Task: estimate the DFT-r2SCAN result for LiCaAlN₂ (#14).
Answer: elastic constant (C11) 250 GPa, elastic constant (C12) 66.9 GPa, elastic constant (C13) 54.1 GPa, elastic constant (C22) 224 GPa, elastic constant (C23) 52.7 GPa and elastic constant (C33) 244 GPa

Q: What does DFT-r2SCAN give for GeRuS (#31)?
A: The elastic constant (C11) is 253 GPa, the elastic constant (C12) is 47.9 GPa, the elastic constant (C13) is 104 GPa, the elastic constant (C22) is 341 GPa, the elastic constant (C23) is 96.0 GPa and the elastic constant (C33) is 297 GPa.

Q: What does DFT-r2SCAN give for ScNiCuSi₂ (#119)?
A: The elastic constant (C11) is 225 GPa, the elastic constant (C12) is 79.8 GPa, the elastic constant (C13) is 114 GPa, the elastic constant (C33) is 250 GPa, the elastic constant (C44) is 80.2 GPa and the elastic constant (C66) is 66.5 GPa.

Task: estimate the r2SCAN+rVV10 result for Ca₆Se₅S (#12).
Answer: elastic constant (C46) 10.5 GPa

Q: What does DFT-r2SCAN give for Sr₃GeO₅ (#215)?
A: The elastic constant (C11) is 117 GPa, the elastic constant (C12) is 76.6 GPa and the elastic constant (C44) is 48.3 GPa.

Task: estimate the r2SCAN+rVV10 result for ordered CuAlTe₁.₅S₀.₅ (#5).
Answer: elastic constant (C11) 105 GPa, elastic constant (C12) 52.2 GPa, elastic constant (C13) 40.1 GPa, elastic constant (C22) 87.6 GPa, elastic constant (C23) 52.2 GPa and elastic constant (C33) 103 GPa

Task: estimate the DFT-r2SCAN result for Zr₈Ru₃Zn (#123).
Answer: elastic constant (C11) 244 GPa, elastic constant (C12) 80.7 GPa, elastic constant (C13) 91.4 GPa, elastic constant (C33) 178 GPa, elastic constant (C44) 65.6 GPa and elastic constant (C66) 42.7 GPa

Q: What does DFT-r2SCAN give for Ni₃Cu (#47)?
A: The elastic constant (C11) is 344 GPa, the elastic constant (C12) is 175 GPa, the elastic constant (C13) is 99.4 GPa, the elastic constant (C22) is 259 GPa, the elastic constant (C23) is 168 GPa and the elastic constant (C33) is 338 GPa.